First-principles data

Calculations on NbP2Se6 [P1] with r2SCAN+rVV10 and HSE06 (remark: signs depend on the cell's orientation) yield a piezoelectric stress coefficient (e21) of -0.10 C/m², a piezoelectric stress coefficient (e22) of 0.15 C/m², a piezoelectric stress coefficient (e23) of 0.05 C/m², a piezoelectric stress coefficient (e24) of 0.04 C/m², a piezoelectric stress coefficient (e25) of -0.06 C/m² and a piezoelectric stress coefficient (e26) of 0.02 C/m². Calculations on Ag3WO3F3 [R3] with r2SCAN (remark: signs depend on the cell's orientation) yield a piezoelectric stress coefficient (e11) of 0.11 C/m², a piezoelectric stress coefficient (e14) of 0.19 C/m², a piezoelectric stress coefficient (e15) of -0.35 C/m², a piezoelectric stress coefficient (e22) of -0.12 C/m², a piezoelectric stress coefficient (e31) of -0.97 C/m² and a piezoelectric stress coefficient (e33) of -0.19 C/m².